formula; space group; theory; result
trigonal Ca2Bi2TeCl5; P-3m1, No. 164; r2SCAN+rVV10; magnetic moment per formula unit 0.00 μB
orthorhombic SrZr3CS5; Pbam, No. 55; DFT-r2SCAN; net moment 0.00 μB/formula unit